Calculated properties

We ran DFT (r2SCAN) on SrPd4BiAs2 (space group P4/mmm, No. 123) and found that its N(EF) with SOC is 0.44 per eV per atom.
We ran DFT (r2SCAN) on MgIn12Sn3 (space group P4/mmm, No. 123) and found that its N(EF) with SOC is 0.44 per eV per atom.
When RhPt3Al2 (space group Pmc21, No. 26) is calculated with DFT (r2SCAN), the N(EF) with SOC is 0.42 per eV per atom and the cohesive energy with SOC is 5.49 eV atom⁻¹.
When Pd9In2Bi (space group P4/mmm, No. 123) is calculated with DFT (r2SCAN), the N(EF) with SOC is 0.55 per eV per atom.
We ran DFT (r2SCAN) on Cu2Au7 (space group P-31m) and found that its N(EF) with SOC is 0.29 per eV per atom.
When Ca2AuGe3 (space group Fmmm, No. 69) is calculated with DFT (r2SCAN), the N(EF) with SOC is 0.14 per eV per atom.
When Ta6MnSn2 (space group P-62m, No. 189) is calculated with DFT (r2SCAN), the N(EF) with SOC is 0.58 per eV per atom.
We ran r2SCAN+rVV10 on Th5Sb4As (space group R-3m) and found that its N(EF) with SOC is 0.70 per eV per atom.
When NaSn2Sb2 (space group R-3m) is calculated with r2SCAN+rVV10, the N(EF) with SOC is 0.45 per eV per atom.
We ran r2SCAN+rVV10 on Ba2Ni2Ir (space group R-3m, No. 166) and found that its N(EF) with SOC is 0.57 per eV per atom.
When Pt8Ga2Sb (space group C2/m) is calculated with DFT (r2SCAN), the N(EF) with SOC is 0.48 per eV per atom.
We ran r2SCAN+rVV10 on Ca3PtSn3Bi2 (space group P-62m, No. 189) and found that its N(EF) with SOC is 0.41 per eV per atom.
When Pd4AlSb (space group Pnma, No. 62) is calculated with DFT (r2SCAN), the N(EF) with SOC is 0.20 per eV per atom.
We ran DFT (r2SCAN) on Y2Au2Sn (space group P4/mbm) and found that its N(EF) with SOC is 0.35 per eV per atom.
When Sr2Pd3ZnSb4 (space group P-4m2, No. 115) is calculated with DFT (r2SCAN), the N(EF) with SOC is 0.32 per eV per atom.
We ran DFT (r2SCAN) on La2AuIn7 (space group P4mm) and found that its N(EF) with SOC is 0.27 per eV per atom.
When HfTi2Rh (space group Immm, No. 71) is calculated with DFT (r2SCAN), the N(EF) with SOC is 0.76 per eV per atom and the cohesive energy with SOC is 5.63 eV atom⁻¹.
When Hf4TaIn3 (space group I4/mmm, No. 139) is calculated with DFT (r2SCAN), the N(EF) with SOC is 0.86 per eV per atom.
When Ba2Pt6GaGe (space group R-3m, No. 166) is calculated with DFT (r2SCAN), the N(EF) with SOC is 0.47 per eV per atom.
When Li4Cr3Sn5O16 (space group Cm, No. 8) is calculated with r2SCAN+U, the N(EF) with SOC is 0.02 per eV per atom.
We ran r2SCAN+rVV10 on Cu2SbSe3 (space group C2/m, No. 12) and found that its N(EF) with SOC is 0.54 per eV per atom.
When Li6Mg3Tl (space group P21/m) is calculated with DFT (r2SCAN), the N(EF) with SOC is 0.35 per eV per atom.
We ran DFT (r2SCAN) on Sc5Au2Ga2 (space group Cmce) and found that its N(EF) with SOC is 0.58 per eV per atom.